LuPaO4 (P4/mmm) was studied in hybrid DFT (HSE06), where its calculated least direct gap equals 4.25 eV, its density equals 10.44 g/cm³ and its energy above competing phases equals -119 meV/atom. Mg2SnN (R-3m) was studied in DFT (r2SCAN), where its unscreened plasma energy of free electrons equals 6.03 eV, its least unscreened plasma energy over polarisations equals 2.34 eV, its lowest plasmon equals 13.46 eV, its plasmonic quality −ε1/ε2 at 633 nm equals 1.1 and its sunlight absorbed by an opaque piece equals 37 %. Heusler Pd2HfIn was studied in vdW-DF-cx, where its volume equals 17.2 Å³ per atom. Y2HfSi2 (P4/mbm) was studied in DFT (r2SCAN), where its cohesive energy with spin-orbit coupling equals 5.42 eV/atom. Mobile electrons in Cu2HfS3 (P2_1/m) was studied in r²SCAN + SOC (remark: The undoped crystal's own electrons and holes change the coefficient by 10 μV/K or more up to 10¹⁸ per cm³ at 600 K and up to 10¹⁹ at 900 K, and the second set's often at heavier doping and lower temperature too. Those values hang on the gap, and on giving electrons and holes the same relaxation time. r2SCAN usually makes a gap too narrow), where its Seebeck coefficient at 900 K (doping 1e+18 per cm³) equals -78 μV/K, its Seebeck coefficient at 900 K (doping 1e+19 per cm³) equals -396 μV/K, its Seebeck coefficient at 900 K (doping 1e+20 per cm³) equals -302 μV/K and its Seebeck coefficient at 900 K (doping 1e+21 per cm³) equals -104 μV/K. BiAlO3 (P2_1) was studied in DFT (r2SCAN), where its net magnetic moment equals 0.00 μB per atom. Within PET-OMAD-S (machine-learned potential), BaAs3 (C2/m) (+1% uniaxial strain along [001]) is found to have a volume of 27.0 Å³ per atom. ordered YMo0.5W0.5O4 (C2) was studied in MACE-MPA-0 (machine-learned potential) (remark: doubtful: the cell and its end members may not have kept one structure), where its energy of mixing from YWO4 and YMoO4 in the C2/c structure equals -2.153 meV/atom.